Computed values

Crystal & Symmetry & Functional & Result \\
\hline
InBSb2 & R3m, No. 160 & LDA & volume of the unit cell (hexagonal axes, 12 atoms) 295.1 Å³ \\
hexagonal Cr2N & - & MS-B86bl & volume of the conventional unit cell 86.01 Å³; number of formula units Z 3 \\
nickel boride (Ni4B3) & Pnma, No. 62 & MS2 & unit-cell volume (Z = 4) 229.0 Å³ \\
gold nickel sulfide (AuNiS2) & P6_3/mmc, No. 194 & PBEsol & unit cell volume (8 atoms) 133.9 Å³ \\